(010) intermetallic Rh4Ga5 surface [#12] | PET-MAD (on structures that it relaxed, not DFT) | energy barrier for CO2(ads) dissociation from a machine learning force field (MLFF), with structures optimised by the same model: 0.62 eV